Calculated properties

crystal & space group & functional & result \\
\hline
InGa$_{3}$Te$_{2}$Se$_{2}$ & Cm, monoclinic & HSE06+D3 & volume of the conventional unit cell 465.5 Å³; number of formula units Z 2 \\
NaInSn3 & P2/m & DFT (r2SCAN) & cell volume V (Z = 2) 318.1 Å³; volume per atom 31.81 Å³ \\
CaGeBr$_{4}$ & C2, monoclinic & r2SCAN+rVV10 & unit cell volume (Z = 2) 371.6 Å³ \\
K$_{2}$InGaSb$_{2}$ & Cm, monoclinic & LAK & unit cell volume 433.1 Å³; number of formula units Z 2; volume per atom 36.09 Å³ \\
In3Ga2P2Sb3 & R3m & DFT (PBEsol) & volume of the conventional unit cell (hexagonal axes) 855.1 Å³; number of formula units Z 3 \\
w-BAs & - & HISS & volume of the conventional unit cell (4 atoms) 53.57 Å³ \\
HfTaIn$_{4}$ & P4/mmm, tetragonal & HSE03 & unit cell volume 134.6 Å³; number of formula units Z 1 \\
Sc2MnNbO7 & Cm & PET-OMat-S (machine-learned potential) & unit cell volume 309.8 Å³; number of formula units Z 2; volume per atom 14.08 Å³ \\
IBr$_{3}$ & P$\bar{1}$, triclinic & r2SCAN+D3(BJ) & cell volume (Z = 2) 279.2 Å³ \\
C$_{4}$H$_{15}$B$_{11}$Br$_{6}$Pb & P$\bar{1}$, triclinic & PET-MAD-S 1.6+D3(BJ) (machine-learned potential) & unit cell volume 1019 Å³; number of formula units Z 2 \\
Mn$_{2}$Pt$_{3}$(CN)$_{6}$ & P$\bar{3}$1m, trigonal & DFT (r2SCAN) & unit cell volume 242.4 Å³; number of formula units Z 1 \\
In$_{2}$GaAsSb$_{2}$ & P$\bar{4}$m2, tetragonal & PET-OMat-S (machine-learned potential) & unit cell volume 384.2 Å³; number of formula units Z 2; volume per atom 32.02 Å³ \\